Computed values

CrMo7N8 (P3m1) / MACE-MPA-0 (machine-learned potential) (remark: doubtful) / unit cell volume (16 atoms): 155.8 Å³ / volume per atom: 9.737 Å³
Ba2Al2S5 (C2/c) / DFT-HSE06 / unit cell volume: 1891 Å³ / number of formula units Z: 8
CsLiTe (P4/nmm) / MACE-MPA-0 (machine-learned potential) / unit cell volume: 217.5 Å³ / number of formula units Z: 2
ScPtZn2 (Pmmn) / DFT-r2SCAN / unit cell volume: 124.6 Å³ / number of formula units Z: 2 / volume per atom: 15.57 Å³
K2ZnSe2 (Ibam) / r2SCAN+rVV10 / unit cell volume: 574.2 Å³ / number of formula units Z: 4
FePdSi2 (P21) / DFT-PBE / unit cell volume: 100.9 Å³ / number of formula units Z: 2
CaSiO3 (R-3c) / MACE-MPA-0 (machine-learned potential) / unit cell volume (hexagonal axes, 30 atoms): 281.1 Å³ / volume per atom: 9.371 Å³
W3Ta5 (P2/m) / PET-MAD-S 1.6 (machine-learned potential) / unit cell volume: 137.1 Å³ / number of formula units Z: 1
Cs2NpSnTe4 (P2/m) / r2SCAN+rVV10 / unit cell volume: 321.6 Å³ / number of formula units Z: 1
B2 HgMn / DFT-PBEsol / unit cell volume: 33.87 Å³ / number of formula units Z: 1
NaAgS (F-43m) / PBEsol+D3(BJ) / unit cell volume (Z = 4): 227.3 Å³
Tl2ReCl2Br4 (C2/m) / PET-OMat-S (machine-learned potential) (remark: not the ground state) / unit cell volume: 574.4 Å³ / number of atoms in the cell: 18
MoCu (P4/nmm) / PET-OMat-S (machine-learned potential) / unit cell volume (4 atoms): 56.29 Å³ / volume per atom: 14.07 Å³
InGa4AlSb6 (Pmm2) / DFT-HSE06 / unit cell volume: 359.7 Å³ / number of formula units Z: 1
monoclinic Gd2WO6 / DFT-r2SCAN / unit cell volume (72 atoms): 949.0 Å³
AgH2OCl (Pmma) / DFT-HSE06 (remark: doubtful: it relaxed to a cell whose proportions differ from the given one's by over 8%) / unit cell volume (Z = 2): 145.9 Å³
RbICl2 (R-3m) / PET-OMat-S (machine-learned potential) / unit cell volume (hexagonal axes, Z = 3): 437.0 Å³
hexagonal P4O10 / revPBE / unit cell volume (hexagonal axes): 1898 Å³ / number of atoms in the cell: 84
Ti2Sn2S5Se3 (Pm) / DFT (LDA) / unit cell volume (12 atoms): 250.0 Å³
Mg6HfS8 (Fm-3m) / DFT-r2SCAN / unit cell volume: 1134 Å³ / number of atoms in the cell: 60 / volume per atom: 18.90 Å³
Cs3KTa3BiO12 (R-3m) / DFT-r2SCAN / unit cell volume (hexagonal axes): 845.1 Å³ / number of atoms in the cell: 60 / volume per atom: 14.08 Å³
B2 FeCo / WC / unit cell volume (2 atoms): 22.30 Å³
NiO (F-43m) / DFT-PBE (remark: doubtful) / unit cell volume (Z = 4): 90.36 Å³
Li4CdN2 (C2/m) / MACE-MPA-0 (machine-learned potential) / unit cell volume (14 atoms): 159.4 Å³ / volume per atom: 11.38 Å³
La3Rh2Ga4 (C2/m) / DFT-r2SCAN / unit cell volume: 402.8 Å³ / number of atoms in the cell: 18 / volume per atom: 22.38 Å³
Pb2Ti3O8 (C2/m) / DFT (LDA) / unit cell volume: 339.8 Å³ / number of formula units Z: 2
antifluorite Be2B (Fm-3m) / DFT-PBEsol / unit cell volume: 94.44 Å³ / number of formula units Z: 4
Si3Ge5 (P-43m) / PET-OMat-S (machine-learned potential) / unit cell volume: 179.1 Å³ / number of formula units Z: 1
hcp Co (P63/mmc) / DFT (LDA) / unit cell volume (2 atoms): 20.03 Å³
Ti3Co2Cu3 (P-62m) / SG4 / unit cell volume (8 atoms): 104.3 Å³
TlCaCuCl4 (P21/m) / r2SCAN+rVV10 / unit cell volume: 343.8 Å³ / number of atoms in the cell: 14
La2Ru2GeSi (P4mm) / DFT-r2SCAN / unit cell volume: 131.4 Å³ / number of atoms in the cell: 6 / volume per atom: 21.89 Å³